DFT results

According to r2SCAN, Ti2AgAl3 (space group Cmmm, orthorhombic) ((010) in-plane biaxial strain of +0.75%) has a longest distance from Ag to its first shell of neighbours of 2.884 Å and a strain normal to the (010) plane of -0.572 %.